Computed values

## monoclinic SmCu2O4 (samarium copper oxide) in C2/c, No. 15
PBE results
remark: 4f moments left out
magnetic moment: 0.00 μB per formula unit

## orthorhombic lithium hydrogen sulfide (LiHS) in Pnma, No. 62
r²SCAN results
total magnetic moment per formula unit: 0.00 μB

## orthorhombic PtAgAu4 intermetallic in Cmcm, No. 63
r2SCAN+rVV10 results
net magnetic moment: 0.00 μB per formula unit

## KCrO2 in R-3m
PBEsol results
remark: not the ground state
total magnetic moment per formula unit: 3.0 μ_B

## monoclinic YIn5As6 (yttrium indium arsenide) in Cm, No. 8
r²SCAN results
net magnetic moment: 0.00 μB/formula unit

## rhombohedral Li4EuP2 (lithium europium phosphide) in R-3m, No. 166
r²SCAN results
magnetic moment: 7.0 μB/formula unit

## VNi2P3 in Pnma
r²SCAN results
total spin moment: 0.00 μB/formula unit

## monoclinic yttrium calcium oxoborate (Ca4YO(BO3)3) in Cm, No. 8
r²SCAN results
total spin moment: 0.00 μB per formula unit

## orthorhombic Ca2Ir2Hg intermetallic in Immm, No. 71
r²SCAN results
remark: the magnetic order is undecided
total magnetic moment per formula unit: 0.4 μB

## rhombohedral W5AuBi intermetallic in R3m, No. 160
r²SCAN results
magnetic moment: 0.00 μB per formula unit

## trigonal HgTi2Si2N5 in P3m1, No. 156
r2SCAN+rVV10 results
total magnetic moment per formula unit: 0.00 μB

## cubic Mg4Ir6AuAs6 (magnesium iridium gold arsenide) in Im-3m, No. 229
r²SCAN results
net magnetic moment: 0.00 μB/formula unit

## UIr2 in Fd-3m
optPBE-vdW results
magnetic moment: 1.44 μB per formula unit

## rhombohedral lanthanum magnesium titanate (La2MgTiO6) in R-3, No. 148
r²SCAN results
net magnetic moment: 0.00 μB/formula unit

## monoclinic Cs2ZnHfTe4 (cesium zinc hafnium telluride) in C2/c, No. 15
r2SCAN+rVV10 results
magnetic moment: 0.00 μB/formula unit

## orthorhombic Y3Fe5Al19 intermetallic in Cmcm, No. 63
r²SCAN results
net magnetic moment: 0.00 μB per formula unit

## RbNa(NO3)2 in P-6m2
r²SCAN results
magnetic moment per formula unit: 0.00 μB

## rhombohedral MnRh36Sn23 intermetallic in R3, No. 146
r²SCAN results
magnetic moment per formula unit: 4.55 μB

## orthorhombic LiMgIrO4 (lithium magnesium iridium oxide) in Imma, No. 74
r²SCAN results
total magnetic moment: 0.00 μB/formula unit

## hexagonal YCuO3 (yttrium copper oxide) in P6_3cm, No. 185
r²SCAN results
total spin moment: 0.00 μB/formula unit

## orthorhombic EuMg2Au intermetallic in Cmcm, No. 63
HSE06 results
remark: another spin order may be lower
magnetic moment: 7.15 μB/formula unit

## Cr2Sb3 in C2/m
r²SCAN results
magnetic moment per formula unit: 0.00 μB

## 2H-copper(I) aluminate in P6_3/mmc, No. 194
HSE06 results
total magnetic moment per formula unit: 0.00 μB

## orthorhombic stannic oxide (SnO2) in Imm2, No. 44
HSE06 results
net moment: 0.00 μB/formula unit